r2SCAN0 gives Zn₄Si₂O₇(OH)₂·H₂O in Imm2 a conventional cell volume (40 atoms) of 454.4 Å³.

EAM (force field) predicts that Fe₃Co₂Pt in P3̄m1 has a conventional cell volume (6 atoms) of 68.82 Å³.

r2SCAN+rVV10 gives InAlSn3N4 in Pm a conventional cell volume (Z = 8) of 1341 Å³.

r²SCAN predicts that Sr2MnReO6 in Fm-3m (remark: doubtful) has a conventional cell volume of 496.8 Å³ and a number of formula units Z of 4.

GGA-PBE gives Cs₃KCl₄ in Pm3̄m a conventional cell volume of 335.7 Å³ and a number of formula units Z of 1.

r²SCAN gives CoPtBe₂ in Fm3̄m a conventional cell volume of 161.0 Å³ and a number of atoms in the cell of 16.

r²SCAN gives Li₂Sm₂CuAs₃ in P6₃mc a conventional cell volume (Z = 2) of 333.3 Å³.

r²SCAN predicts that ThMn₂B₂ in I4/mmm has a conventional cell volume of 136.8 Å³ and a number of atoms in the cell of 10.

PET-OMAD-S (machine-learned potential) gives stannite-type CuZn₂GaSe₄ a conventional cell volume of 350.6 Å³, a number of atoms in the cell of 16 and a volume per atom of 21.91 Å³.

r2SCAN+rVV10 predicts that La2ZrSe5 in Pnma has a conventional cell volume of 794.2 Å³, a number of atoms in the cell of 32 and a volume per atom of 24.82 Å³.

r2SCAN+rVV10 predicts that FeNi₂Bi in Pmna has a conventional cell volume (Z = 20) of 1386 Å³ and a volume per atom of 17.33 Å³.

GGA-PBEsol predicts that LaScFe2O6 in R32 has a conventional cell volume (hexagonal axes) of 317.4 Å³ and a number of formula units Z of 3.

rev-vdW-DF2 gives NbSe5 in Cmcm a conventional cell volume (Z = 4) of 595.2 Å³ and a volume per atom of 24.80 Å³.

PET-MAD-S 1.6 (machine-learned potential) predicts that NbMoSi in Pnma has a conventional cell volume (12 atoms) of 186.2 Å³.

PET-MAD-S 1.6 (machine-learned potential) gives ordered Mg₀.₁₂₅Cd₀.₂₅Zn₀.₆₂₅Te in P3m1 a conventional cell volume of 491.9 Å³, a number of atoms in the cell of 16 and a volume per atom of 30.74 Å³.

rev-vdW-DF2 gives W₃SnSe₈ in P6̄m2 a conventional cell volume (Z = 1) of 261.0 Å³.